Simulation summary

[r2SCAN+rVV10 with HSE06 band edges] Sb2Se3(100)/cubic CdS(110): valence offset (film less substrate) = 0.59 eV, conduction offset (film less substrate) = -0.17 eV; vs measured: the interface of CdS with Sb2Se3: conduction band offset 0.01 eV (Sb2Se3's edge is the higher, film, from valence band offset and separately derived band gaps, HAXPES Kraut method)
[r2SCAN+rVV10 with dielectric-dependent hybrid r2SCAN band edges] AlSb(110)/InGaSb2(100) [zincblende (110)], coincidence cell 2 (remark: not checked against measurements): valence offset (film less substrate) = -0.68 eV, conduction offset (film less substrate) = 0.95 eV
[r2SCAN+rVV10 with HSE06 band edges] Ca2SiO4(100)/AlF3(11-20): valence offset (film less substrate) = 3.95 eV, conduction offset (film less substrate) = -0.86 eV
[r2SCAN+rVV10 with HSE06 band edges] Pm-3m SrTiO3(110) on Pmc21 ScAlN2(110) [wurtzite (10-10)]: valence offset (film less substrate) = -1.75 eV, conduction offset (film less substrate) = -2.62 eV
[r2SCAN+rVV10 with HSE06 band edges] PtP2(110)/Cu2O(110): valence offset (film less substrate) = 0.195 eV, conduction offset (film less substrate) = 0.000584 eV
[r2SCAN+rVV10 with HSE06 band edges] Sb2S3(100)/Si(110), coincidence cell 2: valence offset (film less substrate) = -0.940 eV, conduction offset (film less substrate) = -0.271 eV
[r2SCAN+rVV10 with HSE06 band edges] NaScO2(10-14)/SnF4(001): valence offset (film less substrate) = 4.61 eV, conduction offset (film less substrate) = 4.86 eV
[r2SCAN+rVV10 with HSE06 band edges] BaMg2P2(10-11)/CuInS2(103): valence offset (film less substrate) = -0.473 eV, conduction offset (film less substrate) = 0.0955 eV
[r2SCAN+rVV10 with HSE06 band edges] F-43m GaP(111)B on P-3m1 La2O3(0001): valence offset (film less substrate) = 1.92 eV, conduction offset (film less substrate) = -1.15 eV
[r2SCAN+rVV10 with HSE06 band edges] PdSe2(001)/VFeSb(100): valence offset (film less substrate) = 0.45 eV
[r2SCAN+rVV10 with HSE06 band edges] F-43m AlSb(110) on F-43m CdSe(110): valence offset (film less substrate) = 1.17 eV, conduction offset (film less substrate) = 1.33 eV
[r2SCAN+rVV10 with HSE06 band edges] AgGaS2(103)/CuAlSe2(103), coincidence cell 2 (remark: not checked against measurements): valence offset (film less substrate) = -0.50 eV, conduction offset (film less substrate) = -0.54 eV